Computed values

Calculations on the (11-20) surface of In3Cu2Co2Sb3 (P3m1) (8.3 Å film) with DFT-PBEsol yield a mean density of states in a window of roughly ±0.2 eV centred on EF of 0.595 states/eV per atom.